DFT results

## MgBe2P2 (space group P-3m1)
the Bethe-Salpeter equation for an X-ray absorption spectrum (on r²SCAN's bands) results
cross-section at the first peak of the Be K edge by the Bethe-Salpeter equation: 6.70 Mb